* ScFe2B2C [I4/mmm, no. 139]: r2SCAN width of hyperbolic range 0.00 eV, mean interband ε2 from 800 to 2500 nm 34
* Sr5YSe6 (strontium yttrium selenide) [C2/m, no. 12]: r2SCAN+rVV10 width of hyperbolic range 0.00 eV, mean interband ε2 from 800 to 2500 nm 0.28
* Ca2NiPdZn [Imm2]: r2SCAN width of hyperbolic range 0.00 eV, mean interband ε2 from 800 to 2500 nm 25
* BaLaPdSe3 (barium lanthanum palladium selenide) [Cmcm, no. 63]: r2SCAN+rVV10 width of hyperbolic range 0.25 eV, mean interband ε2 from 800 to 2500 nm 4.9
* Mg-Rh-Pd-In compound Mg3Rh2PdIn3 [P-62m, no. 189]: r2SCAN width of hyperbolic range 0.00 eV, mean interband ε2 from 800 to 2500 nm 35
* Tl3(SeH)4 [P-1, no. 2]: r2SCAN+rVV10 width of hyperbolic range 1.14 eV, mean interband ε2 from 800 to 2500 nm 1.9
* BaCa2Zn [P4mm]: r2SCAN width of hyperbolic range 0.00 eV, mean interband ε2 from 800 to 2500 nm 34
* La2PtAl [Amm2]: r2SCAN width of hyperbolic range 0.00 eV, mean interband ε2 from 800 to 2500 nm 39
* Ni2AsSe3 [P-3m1]: r2SCAN+rVV10 width of hyperbolic range 0.00 eV, mean interband ε2 from 800 to 2500 nm 45
* La3Pt2AgIn3 [P-62m]: r2SCAN width of hyperbolic range 0.00 eV, mean interband ε2 from 800 to 2500 nm 33
* BaPd2Ga3 [Cmcm]: r2SCAN width of hyperbolic range 0.00 eV, mean interband ε2 from 800 to 2500 nm 33
* La2Pt6As (lanthanum platinum arsenide) [C2/m, no. 12]: r2SCAN width of hyperbolic range 0.00 eV, mean interband ε2 from 800 to 2500 nm 41